Simulation summary

Fe$_{3}$Mn$_{2}$NiO$_{24}$P$_{6}$ [#1] / r2SCAN+U / site moments (Ni): 1.32 μB
RbCoFeCl6 [C2] / r2SCAN+U+rVV10 / site moments (Co): 2.68 μB / site moments (Fe): 4.07 μB
Ba$_{2}$BiEuNa$_{3}$Sb$_{2}$ [#38] / r2SCAN+rVV10 / site moments (Eu): 6.96 μB / site moments (Sb): -0.03 μB
NiRh$_{2}$V [#123] / r2SCAN / site moments (V): -0.48 μB / site moments (Ni): 0.63 μB / site moments (Rh): 0.33 μB
K2EuI4 [Pbam] / r2SCAN+rVV10 / site moments (Eu): 6.93 μB
F$_{6}$MgRh [#12] / r2SCAN+rVV10 / site moments (Rh): 0.57 μB
BaSrCrSnO6 [F-43m] / r2SCAN+U / site moments (Cr): 1.73 μB
NaLi2NpCl6 [R3] / r2SCAN+U / site moments (Np): 3.70 μB